DFT results

Compound & Space group & Theory & Electron-phonon coupling constant λ & Electronic mean free path ℓ at room temperature [nm] \\
\hline
cubic RuIr₇ & #225 & r2SCAN & 0.436 & 7.770 \\